| Compound | Space group | Method | C$_{46}$ [GPa] |
|---|---|---|---|
| Pd$_{5}$Pt$_{5}$Al$_{2}$ | #12 | r²SCAN | -0.2 |
| Zn$_{2}$Sn$_{2}$SbP$_{3}$ | #5 | r²SCAN+rVV10 and r²SCAN | 0.1 |